Computed values

At the r²SCAN level, Sr2Au3Zn4Ga in P-4m2 shows an imaginary dielectric function ε2 (interband only) at 3 eV of 5.0 and an imaginary dielectric function ε2 (interband only) at 5 eV of 5.8.

According to r²SCAN, Sc5W2C7 in Cmmm has an imaginary dielectric function ε2 (interband only) at 0.5 eV of 20, an imaginary dielectric function ε2 (interband only) at 0.75 eV of 17, an imaginary dielectric function ε2 (interband only) at 1 eV of 17, an imaginary dielectric function ε2 (interband only) at 1.25 eV of 15, an imaginary dielectric function ε2 (interband only) at 1.5 eV of 18 and an imaginary dielectric function ε2 (interband only) at 2 eV of 13.

According to r2SCAN+rVV10, CuTaNbS4 in P3m1 has an imaginary dielectric function ε2 (interband only) at 3 eV of 9.7 and an imaginary dielectric function ε2 (interband only) at 5 eV of 8.2.

At the r²SCAN level, Ba3Cu2Zn2P4 in P-3m1 shows an imaginary dielectric function ε2 (interband only) at 3 eV of 9.5 and an imaginary dielectric function ε2 (interband only) at 5 eV of 10.

According to r²SCAN, BaZn2GaAl in I4mm has an imaginary dielectric function ε2 (interband only) at 0.5 eV of 41, an imaginary dielectric function ε2 (interband only) at 0.75 eV of 22, an imaginary dielectric function ε2 (interband only) at 1 eV of 18, an imaginary dielectric function ε2 (interband only) at 1.25 eV of 19, an imaginary dielectric function ε2 (interband only) at 1.5 eV of 14 and an imaginary dielectric function ε2 (interband only) at 2 eV of 20.

According to r²SCAN, YZr2Ru3 in P4/mmm has an imaginary dielectric function ε2 (interband only) at 3 eV of 18 and an imaginary dielectric function ε2 (interband only) at 5 eV of 12.

At the r²SCAN level, Hf3Ni2Cu3 in P-62m shows an imaginary dielectric function ε2 (interband only) at 3 eV of 16 and an imaginary dielectric function ε2 (interband only) at 5 eV of 8.4.

According to r2SCAN+U, Ba2FeInO6 in P4/mmm has an imaginary dielectric function ε2 (interband only) at 3 eV of 5.9 and an imaginary dielectric function ε2 (interband only) at 5 eV of 0.65.

According to r²SCAN, SrZnIn2 in Cmcm has an imaginary dielectric function ε2 (interband only) at 3 eV of 16 and an imaginary dielectric function ε2 (interband only) at 5 eV of 3.4.

At the r²SCAN level, PuOs3B2 in P6/mmm shows an imaginary dielectric function ε2 (interband only) at 3 eV of 17 and an imaginary dielectric function ε2 (interband only) at 5 eV of 11.

At the r²SCAN level, Y10Ge3Bi3 in P-62m shows an imaginary dielectric function ε2 (interband only) at 3 eV of 14 and an imaginary dielectric function ε2 (interband only) at 5 eV of 10.

According to r²SCAN, SrCu3Si2 in C2/m has an imaginary dielectric function ε2 (interband only) at 0.5 eV of 58, an imaginary dielectric function ε2 (interband only) at 0.75 eV of 33, an imaginary dielectric function ε2 (interband only) at 1 eV of 23, an imaginary dielectric function ε2 (interband only) at 1.25 eV of 20, an imaginary dielectric function ε2 (interband only) at 1.5 eV of 18 and an imaginary dielectric function ε2 (interband only) at 2 eV of 12.

At the r²SCAN level, MnPd4Au4 in I4/mmm shows an imaginary dielectric function ε2 (interband only) at 0.5 eV of 34, an imaginary dielectric function ε2 (interband only) at 0.75 eV of 24, an imaginary dielectric function ε2 (interband only) at 1 eV of 22, an imaginary dielectric function ε2 (interband only) at 1.25 eV of 23, an imaginary dielectric function ε2 (interband only) at 1.5 eV of 23 and an imaginary dielectric function ε2 (interband only) at 2 eV of 17.

According to r²SCAN, BaCa2Ga2 in I4/mmm has an imaginary dielectric function ε2 (interband only) at 3 eV of 6.1 and an imaginary dielectric function ε2 (interband only) at 5 eV of 5.7.

At the r²SCAN level, La4Co3Ga16 in P4/mmm shows an imaginary dielectric function ε2 (interband only) at 0.5 eV of 32, an imaginary dielectric function ε2 (interband only) at 0.75 eV of 33, an imaginary dielectric function ε2 (interband only) at 1 eV of 45, an imaginary dielectric function ε2 (interband only) at 1.25 eV of 42, an imaginary dielectric function ε2 (interband only) at 1.5 eV of 40 and an imaginary dielectric function ε2 (interband only) at 2 eV of 33.

At the r²SCAN level, VW5Mo2 in I4/mmm shows an imaginary dielectric function ε2 (interband only) at 3 eV of 23 and an imaginary dielectric function ε2 (interband only) at 5 eV of 23.